DFT results

crystal, symmetry, system, method, remark, result
rhombohedral MgLa2SnO6, R-3, -, DFT (r2SCAN), -, density 6.661 g/cm³; mean distance to the nearest neighbour 2.121 Å; lattice constant a 5.707 Å; lattice constant c 13.71 Å; mean distance from the Sn site to its 6 nearest neighbours 2.056 Å
YSe–c-BN(110) interface, -, -, r2SCAN with HSE06 band edges, this method failed its lab check, electron barrier 2.08 eV; hole barrier 3.70 eV
monoclinic Co2Zr2TiGe4, Cm, -, PET-OMat-S (machine-learned potential), -, volume 16.0 Å³ per atom
orthorhombic lanthanum gallate, -, "N atom occupying an O lattice site, position 8d, fractional coordinates 0.23, 0.54, 0.73, growth limit with the lowest E_form for this defect", r2SCAN with HSE06 band edges, -, formation energy with Fermi level in mid gap 2.08 eV
orthorhombic Hf3ZrN2, Amm2, -, DFT (r2SCAN), -, lowest optical phonon at the zone centre (negative if imaginary) 28.06 cm⁻¹
triclinic Ta6S, P-1, -, DFT (r2SCAN), -, field gradient Vzz (S) 1.84 ×10²¹ V/m²; field gradient's asymmetry (S) 0.47; quadrupole coupling size (S) 3.10 MHz; highest NQR line (S) 1.60 MHz
C11H22N2S4, P21, -, r2SCAN+rVV10, -, energy of formation -0.11 eV per atom
monoclinic Cu2HfSe3, P21/m, "neutral Cu-on-Hf antisite defect, 24-atom host supercell, chemical potentials taken from the elemental phases", vdW-DF-C09, doubtful: it includes the strain energy of another functional's geometry, defect formation energy 4.54 eV
tetragonal CdGa2SiAs4, I-42m, -, PET-OMat-S+D3(BJ) (machine-learned potential), -, lowest optical phonon at the zone centre (negative if imaginary) 47.47 cm⁻¹
I41/amd Sn(100) on F-43m TbNiSb(110), -, -, r2SCAN+rVV10, -, shortest distance across 2.59 Å; interface dipole 0.37 eV
triclinic AuSeO3, P-1, -, rVV10, -, energy of formation -0.42 eV per atom
cubic BaSrCaWO6, F-43m, -, r2SCAN shifted to the HSE06 gap, -, refractive index at long wavelengths 2.03; electronic permittivity 4.11; refractive index at 589 nm 2.08; Abbe number 27; onset of direct absorption at 1 per μm 4.68 eV; calculated onset above band gap 0.41 eV